DFT results

compound & space group & functional & result \\
\hline
MoCu & P63/mmc, no. 194 & HSE06 hybrid DFT & unit cell volume (4 atoms) 59.88 Å³ \\
TaNbW2 & P4/mmm, no. 123 & MACE-MPA-0 (machine-learned potential) & unit cell volume 68.36 Å³; number of formula units Z 1; volume per atom 17.09 Å³ \\
ZrV3 & Fm-3m, no. 225 & DFT (PBEsol) & unit cell volume 239.7 Å³; number of formula units Z 4 \\
K2TaNbO6 & Cm, no. 8 & DFT (PBEsol) & unit cell volume 255.0 Å³; number of formula units Z 2 \\
EuCrN3 & Pm-3m, no. 221 & DFT (PBE) & unit cell volume 54.45 Å³; number of formula units Z 1; volume per atom 10.89 Å³ \\
Sr2CaSnTe4 & P2/m & DFT (PBEsol) & unit cell volume 270.4 Å³; number of atoms in the cell 8 \\
YInI6 & C2, no. 5 & r2SCAN+D3(BJ) & unit cell volume (Z = 2) 665.2 Å³ \\
Ba5P3 & Cmcm, no. 63 & r2SCAN+rVV10 & unit cell volume (32 atoms) 1502 Å³; volume per atom 46.95 Å³ \\
MnPdTe4 & P2/m & PET-OMat-S (machine-learned potential) & unit cell volume (Z = 1) 153.7 Å³; volume per atom 25.62 Å³ \\
Sr2MgAs2 & Cmc21, no. 36 & WC & unit cell volume (Z = 4) 568.4 Å³ \\
marcasite-type OsP2 & - & CHGNet 0.3.0+D3(BJ) (machine-learned potential) & unit cell volume 86.53 Å³; number of formula units Z 2 \\
NiAlW2O8 & P1, no. 1 & r2SCAN+U & unit cell volume 247.9 Å³; number of formula units Z 2 \\